First-principles data

Q: What does GGA-PBEsol give for AuInTe2 (Ibam)?
A: The cell volume (Z = 4) is 484.5 Å³ and the volume per atom is 30.28 Å³.

Task: estimate the GGA-PBEsol result for Zr3N2O3 (Cmcm).
Answer: cell volume V (Z = 4) 452.6 Å³ and volume per atom 14.14 Å³

Q: What does GGA-PBEsol give for Al4Sb3P (P-43m)?
A: The unit cell volume (8 atoms) is 214.8 Å³ and the volume per atom is 26.85 Å³.

Task: estimate the PET-OMat-S (machine-learned potential) result for Al2GaInSc2N6 (P1).
Answer: unit-cell volume 253.1 Å³ and number of atoms in the cell 24

Task: estimate the r²SCAN result for ScFeGa5 (P4/mmm).
Answer: cell volume (7 atoms) 113.4 Å³ and volume per atom 16.20 Å³

Q: What does PET-OMat-S (machine-learned potential) give for Fe3VTi2 (P-3m1)?
A: The unit-cell volume is 75.17 Å³ and the number of formula units Z is 1.

Q: What does r²SCAN-L give for fcc Rh?
A: The cell volume V (4 atoms) is 56.12 Å³.

Task: estimate the r²SCAN+D3(BJ) result for ZrSe2 (I41/amd).
Answer: volume of the conventional unit cell (12 atoms) 314.8 Å³

Task: estimate the GGA-PBEsol result for MoRb2O2S2 (C2/c).
Answer: cell volume 705.1 Å³ and number of formula units Z 4

Task: estimate the rev-vdW-DF2 result for BiSb3S2Te4 (Pm).
Answer: unit cell volume (Z = 1) 305.3 Å³

Task: estimate the r²SCAN result for TlY (Cmcm).
Answer: unit cell volume (8 atoms) 227.2 Å³

Q: What does SevenNet-0 (machine-learned potential) give for NbAgO3 (P4mm)?
A: The cell volume V (5 atoms) is 66.09 Å³.

Task: estimate the r²SCAN result for BaSrAuBi (F-43m).
Answer: cell volume V 545.0 Å³ and number of formula units Z 4

Task: estimate the GGA-PBE result for δ′-NbN (P6_3/mmc).
Answer: conventional cell volume 43.38 Å³ and number of formula units Z 2

Q: What does GGA-PBEsol give for Zn3HgS2Te2 (R3m)?
A: The conventional cell volume (hexagonal axes) is 595.5 Å³ and the number of formula units Z is 3.

Task: estimate the r²SCAN result for YLa3O8 (Cm).
Answer: cell volume V (24 atoms) 354.2 Å³ and volume per atom 14.76 Å³